{"formula": "orthorhombic MgNiIn", "sg": "Pnma, orthorhombic", "xc": "DFT-r2SCAN", "mean Bader charge (Mg) [e]": 1.52, "mean Bader charge (Ni) [e]": -1.13, "mean Bader charge (In) [e]": -0.39}
{"formula": "rhombohedral Ba2NAt", "sg": "R-3m, rhombohedral", "xc": "r²SCAN+rVV10", "energy above hull [meV/atom]": 0.0, "density [g/cm³]": 6.41, "formation energy with spin-orbit coupling [eV/atom]": -1.141}
{"formula": "wurtzite CoO", "sg": "P63mc", "xc": "DFT-HSE06", "computed least direct gap [eV]": 2.22, "density [g/cm³]": 5.22, "energy above competing phases [meV/atom]": -128, "experiment": "CoO (Fm-3m): density = 6.438 g/cm³ (298 K)"}
{"formula": "monoclinic BaAg2SnS2Se2", "sg": "C2, monoclinic", "case": "+2% biaxial strain in the (001) plane, other dimensions held", "xc": "TM", "computed smallest direct gap [eV]": 0.757}
{"formula": "rhombohedral Ta2Cr3Mn", "sg": "R-3m, rhombohedral", "xc": "DFT-r2SCAN", "net moment [μB/atom]": 0.00}
{"formula": "monoclinic La2I5Cl", "sg": "Pm, monoclinic", "xc": "r²SCAN+rVV10", "mean Bader basin volume (La) [Å³]": 22.1, "mean Bader basin volume (I) [Å³]": 43.4, "mean Bader basin volume (Cl) [Å³]": 28.9}
{"formula": "tetragonal K2MgZnF6", "sg": "P4/mmm, tetragonal", "xc": "r²SCAN, with faces that a learned potential relaxed and DFT didn't", "formation energy of a 5 nm particle, from slabs that a learned potential relaxed and DFT didn't [eV per atom]": -3.135}
{"formula": "Cs2Rb5Au3O2", "sg": "I4/mmm", "xc": "DFT-r2SCAN", "distance to the next valence band [eV]": 0.00}